{"compound": "TiO2(112) (I4_1/amd) covered by hexagonal CuScO2(11-20)", "method": "r²SCAN+rVV10 with HSE06 band edges", "valence band offset of the film with respect to the substrate [eV]": 2.07, "conduction band offset of the film with respect to the substrate [eV]": 2.13}